First-principles data

Task: estimate the DD-RSH-CAM with spin-orbit coupling result for ordered In₀.₂₅Al₀.₇₅As [P4̄3m, No. 215].
Answer: theoretical DD-RSH-CAM Eg(min. direct) − Eg(fundamental) 0.00 eV

Q: What does DD-RSH-CAM with spin-orbit coupling give for C₆Te₂F₁₂ [P2₁/c, No. 14]?
A: The theoretical DD-RSH-CAM Eg(min. direct) − Eg(fundamental) is 0.03 eV.

Task: estimate the DD-RSH-CAM with spin-orbit coupling result for RhPtNaO₄ [Pnma, No. 62].
Answer: theoretical DD-RSH-CAM Eg(min. direct) − Eg(fundamental) 0.04 eV

Task: estimate the DD-RSH-CAM with spin-orbit coupling result for HfGe₄S₆ [R3c, No. 161].
Answer: theoretical DD-RSH-CAM Eg(min. direct) − Eg(fundamental) 0.35 eV